Computed values

When Ni5Pt6Sb (Immm) is calculated with DFT (r2SCAN), the formation energy is -0.14 eV/atom.
When Mg4RuIrGe2 (P-6m2) is calculated with PBEsol with spin–orbit coupling, the resistivity at 300 K (a) is 23 μΩ cm and the resistivity at 300 K (c) is 94 μΩ cm.
We ran hybrid DFT (HSE06) on Zn2SnAs3 (Cm) and found that its density of states within about 0.2 eV of the Fermi level is 0.359 states/eV per atom.
When Cu2ZrTe2Se (C2/m) is calculated with r²SCAN shifted to the HSE06 gap, the calculated onset above band gap is 0.21 eV, the onset of direct absorption at 10 per μm is 1.65 eV, the direct absorption at 589 nm is 20 per μm and the efficiency of an ideal solar cell 0.5 μm thick by direct absorption is 19.9 %.
We ran r²SCAN+rVV10 shifted to the HSE06 gap on C14H18Br2N2O2 (P2_1/c) and found that its onset of direct absorption at 1 per μm is 3.73 eV, its calculated onset above band gap is 0.01 eV, its onset of direct absorption at 10 per μm is 3.76 eV, its direct absorption at 589 nm is 0.00 per μm and its efficiency of an ideal solar cell 0.5 μm thick by direct absorption is 0.5 %.
When Y3Pd4Sn4 (Immm) is calculated with DFT (r2SCAN), the states at Fermi level with spin-orbit coupling is 0.62 per eV per atom.
We ran hybrid DFT (HSE06) on RbV(SO4)2 (P-3) and found that its sizes of the largest moments within atomic spheres (V) is 1.58 μB.
When zinc-blende BeS (-2% biaxial strain in the (110) plane) is calculated with DFT-PBEsol (remark: without LO-TO splitting), the highest zone-center phonon frequency is 609 cm-1.
When CuSbF6 (Fm-3m) is calculated with DFT (r2SCAN), the formation energy is -2.18 eV/atom.
We ran DFT (r2SCAN) on AgCr2PaO8 (I-4m2) and found that its electrons per atom (filled shells, Pa 5f) is 1.5, its band centre from the valence band top (filled shells, Pa 5f) is -3.68 eV, its electrons per atom (filled shells, O 2p) is 4.7 and its band centre from the valence band top (filled shells, O 2p) is -4.32 eV.
We ran DFT (r2SCAN) on PrMgSn (Pnma) and found that its elastic constant (C11) is 102 GPa, its elastic constant (C12) is 41.3 GPa, its elastic constant (C13) is 34.0 GPa, its elastic constant (C22) is 105 GPa, its elastic constant (C23) is 40.8 GPa and its elastic constant (C33) is 78.4 GPa.
We ran HISS+SOC on Ti3MoN4 (P-6m2) and found that its density of states within about 0.2 eV of the Fermi level is 0.268 states/eV per atom.
We ran rev-vdW-DF2 on NbW3 (Immm) and found that its density of states within about 0.4 eV of the Fermi level is 0.427 states/eV per atom.
When Sc3Ir2Sn3 (P-62m) is calculated with DFT (r2SCAN), the mean Bader charge (Sc) is 1.57 e, the mean Bader charge (Ir) is -1.79 e and the mean Bader charge (Sn) is -0.37 e.
We ran r²SCAN+U on SrBiMn2O6 (Cm) and found that its resistivity times mean free path along worst axis is 32.8 ×10⁻¹⁶ Ω m² and its spin polarisation of current is 100 %.
When a C substitutional on O (C_O) in SrGeO3 (P-1) (site 2i at 0.31 0.63 0.67) is calculated with r²SCAN with HSE06 band edges (remark: further charges may be stable), the transition level above valence band (+4/+2) is 1.62 eV, the transition level below conduction band (+4/+2) is 3.63 eV, the transition level above valence band (+2/+1) is 2.87 eV and the transition level below conduction band (+2/+1) is 2.38 eV.
We ran DFT (r2SCAN) on RbZn3(CO3)4 (R32) and found that its mean Bader charge (Rb) is 0.88 e, its mean Bader charge (Zn) is 1.50 e, its mean Bader charge (C) is 2.39 e and its mean Bader charge (O) is -1.24 e.
We ran DFT-PBEsol on BAlAs2 (Pmm2) (+1.5% biaxial strain in the (001) plane) and found that its lowest optical phonon at the zone centre (negative if imaginary) is 68.32 cm⁻¹.
When Hf4Rh2In5 (P2/m) is calculated with DFT (r2SCAN), the mean Bader basin volume (Hf) is 15.7 Å³, the mean Bader basin volume (Rh) is 20.9 Å³ and the mean Bader basin volume (In) is 24.8 Å³.
We ran r²SCAN+rVV10 on SrPb2As2 (R-3m) and found that its band centre from the Fermi level (filled shells, As 4p) is -2.66 eV.
We ran DFT (r2SCAN) on PuMoB4 (Pbam) and found that its net magnetic moment is 0.00 μB/atom.
We ran DFT (r2SCAN) on Ag3Au3Zn2 (Cmcm) and found that its electrons per atom (filled shells, Ag 4d) is 9.9, its band centre from the Fermi level (filled shells, Ag 4d) is -4.78 eV, its electrons per atom (filled shells, Au 5d) is 9.8, its band centre from the Fermi level (filled shells, Au 5d) is -4.63 eV, its electrons per atom (filled shells, Zn 3d) is 10 and its band centre from the Fermi level (filled shells, Zn 3d) is -7.67 eV.
We ran DFT-PBEsol on Hg5Zn2Te7 (I-4m2) and found that its bulk modulus is 44 GPa.
When CsInI2 (P21/c) is calculated with perturbation theory (r²SCAN), the electronic permittivity, as AMSET was given it is 4.4.
We ran DFT (r2SCAN) on Ba3Sc2TeO9 (P6_3mc) and found that its energy above hull is 0.0 meV/atom, its cohesive energy is 5.78 eV/atom, its density is 5.86 g/cm³ and its formation energy with spin-orbit coupling is -2.973 eV/atom.
When the B3 BeTe(110)/orthorhombic HfGeTe4(010) interface is calculated with r²SCAN+rVV10, the work of separation is 0.287 J/m², the shortest distance across is 2.78 Å and the interface dipole is 0.566 eV.
When La4FeOS6 (Cm) is calculated with DFT (r2SCAN), the energy above hull is 26 meV/atom, the cohesive energy is 5.78 eV/atom and the density is 4.98 g/cm³.
When SnGeSi2O8 (Cmmm) is calculated with DFT-PBEsol, the formation energy is -2.21 eV/atom.
We ran PET-OMat-S (machine-learned potential) on Ca2N2F (C2/c) (+2% biaxial strain in the (001) plane) and found that its energy relative to the unstrained cell is 4.045 meV/atom and its mean in-plane stress, positive in tension is 2.061 GPa.
When FrCs3I4 (Cmmm) is calculated with PET-MAD-S 1.6 (machine-learned potential), the volume is 60.5 Å³/atom.
When a sheet of HgPtCl6 (C2/m) (1 layer) is calculated with rVV10, the cleavage energy is 0.31 J/m2.
We ran DFT (r2SCAN) on ZnS (P3m1) (at 600 K) and found that its lattice thermal conductivity is 11 W/(m K), its isotopically pure lattice thermal conductivity is 11 W/(m K), its lattice thermal conductivity in 100 nm grains is 5.8 W/(m K), its lattice thermal diffusivity is 5.3 mm²/s, its isochoric heat capacity is 2.06 MJ/(m³ K) and its heat capacity weighted anharmonic linewidth percent of frequency is 4.1.